When vacancy-ordered double perovskite Rb2PdI6 is calculated with r2SCAN+rVV10 (remark: has imaginary modes; without LO-TO splitting), the highest-frequency Γ mode without LO–TO splitting is 203 cm-1.

We ran r2SCAN meta-GGA on CaRhIr (P4<sub>1</sub>22) and found that its volume is 17.7 Å³ per atom.

We ran r2SCAN+rVV10 on FrCeCdTe<sub>3</sub> (Cmcm) and found that its Ce-projected spin moment magnitude from a calculation with spin-orbit coupling is 1.04 Bohr magnetons.

We ran r2SCAN meta-GGA on Sr<sub>2</sub>V<sub>2</sub>O<sub>7</sub> (P-1) and found that its specific heat capacity at constant volume c<sub>V</sub> (T = 298 K) is 0.532 kJ/(kg K).

We ran HSE06 hybrid DFT on CsRbSiTeS<sub>2</sub> (C2/m) and found that its calculated direct band gap is 3.11 eV, its calculated electronic band gap E<sub>g</sub> with SOC included is 2.86 eV and its calculated min. direct gap (incl. SOC) is 3.01 eV.

We ran r2SCAN meta-GGA on Ti<sub>4</sub>CuO<sub>2</sub> (Cmcm) and found that its mean imaginary dielectric constant ε₂ due to interband transitions at wavelengths of 800 to 2500 nm is 41.

When Al<sub>2</sub>AsS<sub>4</sub> (P4/nnc) is calculated with r2SCAN meta-GGA, the shortest Al–S bond length is 2.26 Å and the shortest As–S bond length is 2.62 Å.

We ran r2SCAN meta-GGA on BaScSi (P4/nmm) and found that its density of states within about 0.2 eV of the Fermi energy is 0.938 states/eV per atom, its Drude plasma energy ħω_p averaged over directions is 2.615 eV, its ħω_p,ab is 2.620 eV, its c-axis Drude plasma frequency is 2.605 eV, its direction-averaged resistivity scaling figure of merit (ρ<sub>0λ</sub>) is 19.53 10⁻¹⁶ Ω m² and its ρ<sub>0λ</sub> within the basal plane is 18.61 10⁻¹⁶ Ω m².

We ran r2SCAN+U on ZnNi<sub>2</sub>IrO<sub>6</sub> (R3) and found that its Ni-projected spin moment magnitude from a calculation with spin-orbit coupling is 1.56 Bohr magnetons, its Ir-projected spin moment magnitude from a calculation with spin-orbit coupling is 0.91 Bohr magnetons and its spin contribution to the total magnetic moment with SOC is 1.16 μB per formula unit.

When non-crystalline Hf<sub>28</sub>Y<sub>3.9</sub>Mg<sub>3.2</sub>O<sub>65</sub> is calculated with r2SCAN+rVV10 (remark: a learned potential made the glass), the ρ is 8.51 g/cm³.

We ran r2SCAN + spin-orbit coupling on LiSr2MnH6 (Fm-3m) and found that its Δ<sub>SO</sub> is 0.018 eV, its hole-band spin splitting is 0.00 meV, its spin-splitting coefficient α<sub>VB</sub> is 0.00 eV Å, its CB spin splitting is 0.00 meV and its k-linear conduction-band spin-splitting coefficient is 0.00 eV Å.

When xenotime ErPO<sub>4</sub> is calculated with HSE06 hybrid DFT (remark: 4f levels left out), the calculated bandgap is 8.08 eV.

We ran r2SCAN meta-GGA on SrRu<sub>4</sub>As<sub>12</sub> (Im-3) and found that its 4d orbital population per Ru atom (occupied states) is 7.5, its DOS-weighted average of E − E<sub>F</sub> over occupied Ru 4d states is -1.87 eV, its 4s orbital population per As atom (occupied states) is 1.7, its DOS-weighted average of E − E<sub>F</sub> over occupied As 4s states is -10.65 eV, its 4p orbital population per As atom (occupied states) is 3.3 and its DOS-weighted average of E − E<sub>F</sub> over occupied As 4p states is -3.11 eV.

When Ba<sub>3</sub>WO<sub>6</sub> (P-1) is calculated with r2SCAN meta-GGA, the conduction-band effective mass at 22° from [1−10] is 0.70 mₑ, the conduction-band effective mass at 18° from [110] is 0.99 mₑ and the electron effective mass at 5° from the c axis is 1.6 mₑ.

When HfH<sub>2</sub> (101) [I4/mmm] deposited on ScAl<sub>3</sub>N<sub>4</sub> (010) [Cm] [wurtzite (11-20)] is calculated with r2SCAN+rVV10, the closest atomic contact across the interface is 2.06 Å and the interface dipole barrier is 0.697 eV.

We ran r2SCAN meta-GGA on Hf<sub>3</sub>ZrNb<sub>8</sub> (R3m) and found that its C11 is 182 GPa, its C12 is 129 GPa, its C13 is 130 GPa, its C33 is 180 GPa, its C44 is 26.1 GPa and its C14 is 1.1 GPa.

We ran r2SCAN+rVV10 shifted to the HSE06 gap on CsBiMgBr<sub>6</sub> (P312) and found that its zero-frequency electronic refractive index is 1.88, its optical permittivity ε<sub>opt</sub> is 3.55, its 589 nm refractive index is 1.95, its Δn(λ → ∞) is 0.040, its birefringence value (Δn) at λ = 589 nm is 0.050 and its Abbe number V<sub>d</sub> is 17.

We ran HSE06 hybrid DFT on Cs2NaSbCl6 double perovskite (No. 225) and found that its calculated direct band gap is 4.08 eV, its calculated electronic band gap E<sub>g</sub> with SOC included is 3.79 eV and its calculated min. direct gap (incl. SOC) is 3.99 eV.

We ran r2SCAN meta-GGA on Rb<sub>2</sub>Co<sub>3</sub>S<sub>4</sub> (Ibam) and found that its u<sub>rms</sub>(S) along a at 298 K is 0.111 Å, its root-mean-square displacement of sulfur atoms along b at 298 K is 0.110 Å and its rms thermal displacement of S atoms parallel to c at 298 K is 0.115 Å.

When CaZrP2O8 (C2/m) is calculated with HSE06 hybrid DFT, the calculated lowest direct bandgap is 5.509 eV.

We ran r2SCAN+rVV10 on HfSn<sub>4</sub>S<sub>10</sub> (C2/m) (remark: doubtful) and found that its electron effective mass is 1.35 mₑ.

We ran r2SCAN meta-GGA on the (100) surface of Rb2PdH4 (P42/mnm) (8.7 Å film) and found that its calculated bandgap is 3.17 eV.

When C<sub>8</sub>H<sub>4</sub>Br<sub>6</sub> (C2/c) is calculated with r2SCAN+rVV10, the electron effective mass m<sub>n</sub>* (density of states) is 5.8 mₑ, the N<sub>C</sub> (300 K) is 3.5e+20 cm⁻³, the CB1–CB2 separation is 0.00 eV, the hole eff. mass is 3.9 mₑ, the hole density-of-states effective mass is 4.0 mₑ and the effective DOS N<sub>v</sub> (T = 300 K) is 2e+20 cm⁻³.

We ran r2SCAN meta-GGA on CoMnS4 (P21/c) and found that its C44 is 73.9 GPa, its C55 is 84.6 GPa, its C66 is 88.0 GPa, its C15 is -17.2 GPa, its C25 is 6.3 GPa and its C35 is -17.6 GPa.

When the (100) surface of Au3Sn2Bi (P21/m) (14.4 Å film) is calculated with TM, the work function is 4.22 eV.

We ran r2SCAN meta-GGA on Sc<sub>5</sub>HfN<sub>6</sub> (C2/m) (-1% uniaxial strain along [100]) and found that its volume is 11.4 Å³ per atom.

When LaPt<sub>2</sub>Zn<sub>4</sub>(100) surface (P4<sub>2</sub>/mnm) (11.3 Å film) is calculated with WC, the work function is 3.80 eV.

When Au<sub>7</sub>Sb<sub>3</sub> (Immm) is calculated with r2SCAN meta-GGA, the C44 is 6.5 GPa, the C55 is 64.5 GPa and the C66 is 5.3 GPa.

When Fr<sub>2</sub>MnS<sub>2</sub> (Ibam) is calculated with r2SCAN+rVV10, the magnetization M is 0.00 μ_B/atom.

We ran DFT-LDA on a neutral vacant niobium site (site 4 of 5) in Nb<sub>14</sub>WFe (P4/mmm) (32-atom cell, from the pure elements) (remark: doubtful: it includes the strain energy of another functional's geometry) and found that its E<sub>form</sub> is 3.66 eV.

We ran r2SCAN+rVV10 on RbAg<sub>2</sub>IBr<sub>2</sub> (P2<sub>1</sub>/m) and found that its energy above hull (E<sub>hull</sub>) is 14 meV/atom, its cohesive energy is 2.82 eV/atom, its mass density is 5.08 g/cm³ and its formation energy E<sub>f</sub> calculated with spin–orbit coupling (SOC) is -0.883 eV/atom.

When Rb<sub>2</sub>NaHoF<sub>6</sub> (I4/m) is calculated with r2SCAN meta-GGA, the shortest Ho–F bond length is 2.15 Å, the shortest Na–F bond length is 2.27 Å and the shortest Rb–F bond length is 2.96 Å.